DFT results

La2Ni3ZnP4 in P-4m2 by DFT (r2SCAN) → 450 nm reflectance 46 %, 550 nm reflectance 46 %, 633 nm reflectance 47 %, 650 nm reflectance 47 %
9R perovskite barium metasilicate by an estimate of Ce³⁺'s light (r2SCAN+U ΔSCF and a learned potential's force constants) → estimated Stokes shift for trivalent cerium 0.55 eV, estimated PL linewidth of each Ce(III) doublet component at T = 300 K 297 meV
WMoO6 in Amm2, fluorine substitutional on oxygen (F(O)), Wyckoff 4d, x = 0, y = 0.25, z = 0.8, most favourable chemical potentials for this defect by r2SCAN with HSE06 band edges (remark: further charges may be stable) → defect formation energy ΔHD,q (q = +1, EF = EV) -2.33 eV, defect formation energy ΔHD,q (q = 0, EF = EV) 0.39 eV
CdInSbTe in R3m, nitrogen substitutional on tellurium (N(Te)) by hybrid DFT (HSE06) → (0/-1) CTL above the VBM 0.03 eV, (0/-1) CTL below the CBM 0.78 eV
Y2MgCu2 in Cmmm by DFT (r2SCAN) → bulk resistivity times mean free path along the axis where the product is largest 34.4 ×10⁻¹⁶ Ω m²
Fe2TiSi in Fm-3m, at 600 K by DFT (r2SCAN) → median mean free path Λ of thermal energy carriers 24 nm, median group speed of heat-conducting phonon modes 3.6 km s⁻¹, median phonon scattering time for heat-carrying modes 8.0 ps
ZrPt2Ag in P4/mmm by DFT (r2SCAN) → ρ0λ within the basal plane 13.89 10⁻¹⁶ Ω m², ρ0 × λ (∥ c) 27.10 10⁻¹⁶ Ω m²
InSiTe3 in C2/m, tellurium-site vacancy (V(Te)), on the 4i (0.25, 0, 0.26) site by r2SCAN+rVV10 with HSE06 band edges → 300 K emission peak width (FWHM) for capture of a CBM electron by the +1 charge state 0.35 eV